crystal	symmetry	functional	remark	Pugh's ratio B/G	longitudinal sound velocity v$_{L}$ [km/s]	S-wave velocity V$_{S}$ [km/s]	average acoustic velocity [km/s]	Debye temperature θ$_{D}$ [K]	minimum lattice thermal conductivity κ$_{min}$ [W/m-K]
NiO$_{2}$Sb	C222$_{1}$, no. 20	r2SCAN+U	-	2.06	4.37	2.38	2.65	328	0.88
ordered Hf$_{0.6}$Zr$_{0.4}$	Cmcm, no. 63	r²SCAN	metallic, and in good metals electrons carry most of the heat	1.95	4.10	2.26	2.52	264	0.60
Pd$_{2}$Y$_{4}$Zn	R$\bar{3}$m, no. 166	r²SCAN	metallic, and in good metals electrons carry most of the heat	2.88	4.07	1.99	2.23	229	0.53
CrPt6Sb	P4/mmm	r²SCAN	metallic, and in good metals electrons carry most of the heat	4.10	4.05	1.74	1.96	233	0.67
F$_{6}$NiRh	R$\bar{3}$, no. 148	r2SCAN+U	-	1.31	4.33	2.66	2.94	384	1.0
Ge$_{7}$Ta$_{10}$	P$\bar{3}$1m, no. 162	r²SCAN	metallic, and in good metals electrons carry most of the heat	2.07	4.95	2.68	2.99	350	0.89
FPS$_{3}$	Pc, no. 7	r2SCAN+rVV10	-	2.40	2.92	1.51	1.69	178	0.42
SiSn$_{2}$Zr$_{6}$	P$\bar{6}$2m, no. 189	r²SCAN	metallic, and in good metals electrons carry most of the heat	1.77	5.50	3.12	3.47	369	0.83
ordered Hf$_{0.5}$Ti$_{0.5}$As	P6$_{3}$mc, no. 186	r²SCAN	metallic, and in good metals electrons carry most of the heat	1.66	5.25	3.04	3.37	379	0.90
Gd2Hf2O7	Fd-3m	r²SCAN	-	1.80	5.97	3.38	3.75	472	1.3
O$_{3}$Tl$_{4}$	P2$_{1}$/m, no. 11	r2SCAN+rVV10	-	1.91	2.27	1.26	1.40	156	0.37
Co$_{4}$Gd$_{3}$Sn$_{13}$	Pm$\bar{3}$n, no. 223	r²SCAN	metallic, and in good metals electrons carry most of the heat	1.87	4.20	2.35	2.61	280	0.64
Hf$_{2}$Mg$_{3}$N$_{6}$Zr	C2/m, no. 12	r²SCAN	-	1.39	7.17	4.35	4.80	638	1.8
NiRh$_{2}$Te$_{4}$	Fd$\bar{3}$m, no. 227	r²SCAN	metallic, and in good metals electrons carry most of the heat	2.61	4.25	2.14	2.40	252	0.59
perovskite PrRuO3	-	r²SCAN	-	3.10	6.04	2.87	3.23	415	1.2
CaO$_{6}$W$_{2}$	P1, no. 1	r2SCAN+U	metallic, and in good metals electrons carry most of the heat	1.88	6.16	3.43	3.82	489	1.3
AgInTi$_{4}$	Cmmm, no. 65	r²SCAN	metallic, and in good metals electrons carry most of the heat	2.86	4.98	2.43	2.73	312	0.80
CuIn$_{3}$Ir$_{2}$La$_{3}$	P$\bar{6}$2m, no. 189	r²SCAN	metallic, and in good metals electrons carry most of the heat	2.64	3.74	1.88	2.11	220	0.51
spinel CuCo2Se4	Fd-3m	r²SCAN	metallic, and in good metals electrons carry most of the heat	2.68	4.78	2.38	2.67	306	0.78
AsRhY$_{2}$	Amm2, no. 38	r²SCAN	metallic, and in good metals electrons carry most of the heat	2.07	4.92	2.67	2.98	317	0.73
LiMnO4·3H2O	P63mc	r2SCAN+rVV10	-	1.68	4.74	2.73	3.03	438	1.3
RbHf2Br9	P2/c	r2SCAN+rVV10	-	1.74	2.22	1.26	1.41	131	0.26
Mg8Ni	I4/mmm	r²SCAN	metallic, and in good metals electrons carry most of the heat	2.18	5.50	2.93	3.27	358	0.85
Hf$_{2}$O$_{5}$S$_{2}$Y$_{2}$	I4/mmm, no. 139	r²SCAN	-	2.43	5.94	3.06	3.43	401	1.0